Calculated properties

Formula, Space group, Case, Theory, Result
Ba3Nb2SnO9, P-3m1, -2% biaxial strain in the (10-10) plane, PBEsol+DMFT, Sommerfeld coefficient 18.91 mJ/(mol K²)
Cs2Sn2Sb2Te, C2/m, -, r2SCAN+rVV10, energy above the hull (EAH) 103 meV per atom; cohesive energy 2.85 eV atom⁻¹; electronic density of states at the Fermi level N(E_F) 0.26 per eV per atom; bare electronic specific heat coefficient γ 4.27 mJ/(mol K²); density 4.75 g cm⁻³; formation energy per atom including spin-orbit coupling -0.479 eV atom⁻¹
HoCoC2, Amm2, -, r²SCAN, vib. entropy (50 K) 5.6 J/(mol K); vib. entropy (100 K) 22.4 J/(mol K); vib. entropy (200 K) 54.8 J/(mol K); vib. entropy (298 K) 81.2 J/(mol K); vib. entropy (600 K) 138.8 J/(mol K); vib. entropy (1000 K) 186.4 J/(mol K)
Cu9Zn2Ge, P4/mmm, -, r²SCAN, energy above the hull (EAH) 10 meV per atom; cohesive energy 3.53 eV atom⁻¹; electronic density of states at the Fermi level N(E_F) 0.25 per eV per atom; bare electronic specific heat coefficient γ 7.1 mJ/(mol K²); density 8.90 g cm⁻³